LiLa2NbO6 (P21/c), +3% shear strain between [001] and [010] by PET-OMAD-S+D3(BJ) (machine-learned potential) → frequency of the lowest Γ-point optical mode (negative values denote imaginary frequencies) 76.80 cm⁻¹
Sn3SiO8 (C2/m) by r²SCAN → frequency of the lowest Γ-point optical mode (negative values denote imaginary frequencies) 123.6 cm⁻¹, directionally averaged lattice thermal conductivity κL at 300 K 21.32 W/mK, κl,avg (300 K, no isotope scattering) 22.02 W/mK
CaCdAsH (P6_3mc, #186), +1.5% strain along the [11-20] axis, no transverse cell relaxation by GAM → frequency of the lowest Γ-point optical mode (negative values denote imaginary frequencies) 51.83 cm⁻¹
RhCu5 (R32, #155) by GGA-PBEsol → frequency of the lowest Γ-point optical mode (negative values denote imaginary frequencies) 106.3 cm⁻¹, phonon resistivity ρph perpendicular to c at T = 300 K 5.931 uOhm cm, phonon resistivity ρph parallel to c at T = 300 K 8.507 uOhm cm, dimensionless electron–phonon coupling λel-ph 0.131, electron mean free path λ (300 K) 17.04 nm
Ca5Sb2OTe (P4/mmm, #123) by GGA-PBEsol → frequency of the lowest Γ-point optical mode (negative values denote imaginary frequencies) 44.31 cm⁻¹
RbBaBi (P4/nmm, #129) by GGA-PBEsol → frequency of the lowest Γ-point optical mode (negative values denote imaginary frequencies) 40.37 cm⁻¹
SrCa2O3 (P-3m1, #164), 6 GPa by r²SCAN → frequency of the lowest Γ-point optical mode (negative values denote imaginary frequencies) 131.5 cm⁻¹, one-third of the trace of the high-frequency dielectric tensor 3.566, n_avg (long-wavelength limit, mean over directions) 1.888, Δn (ne − no) 0.001
AlNbO4 (aluminum niobate) (Pnc2, #30), +0.8% [100] uniaxial strain by GGA-PBEsol → frequency of the lowest Γ-point optical mode (negative values denote imaginary frequencies) 146.4 cm⁻¹